- UPdCu4 [F-43m]: vdW-DF-cx unit cell volume 335.9 Å³, number of atoms in the cell 24
- Ta3Re [Fm-3m]: PBEsol unit cell volume 265.9 Å³, number of atoms in the cell 16
- wurtzite HgTe [P63mc]: MACE-MPA-0+D3(BJ) (machine-learned potential) unit cell volume 141.4 Å³, number of atoms in the cell 4, volume per atom 35.34 Å³
- La2AsTe [R-3m]: MS-B86bl unit cell volume (hexagonal axes, 12 atoms) 380.5 Å³, volume per atom 31.71 Å³
- Rb2PdGeO4 [P21]: r2SCAN unit cell volume 285.0 Å³, number of formula units Z 2
- Mo2TiSe6 [C2/m]: r²SCAN+rVV10 unit cell volume (Z = 2) 383.1 Å³
- Ti2NbW3O7 [P4mm]: r2SCAN unit cell volume (13 atoms) 144.6 Å³, volume per atom 11.12 Å³
- V2MoO6 [P-31m]: vdW-DF2 unit cell volume 97.06 Å³, number of atoms in the cell 9
- SnSbAsO6 [P312]: r2SCAN unit cell volume 120.3 Å³, number of formula units Z 1, volume per atom 13.36 Å³
- Fe3Pt5Co2 [P2/m]: EAM (force field) unit cell volume (Z = 1) 128.5 Å³
- VSn3S6Se2 [C2]: PBEsol unit cell volume 552.5 Å³, number of formula units Z 2, volume per atom 23.02 Å³
- Zn2MnVN4 [I-42m]: r2SCAN unit cell volume 182.4 Å³, number of atoms in the cell 16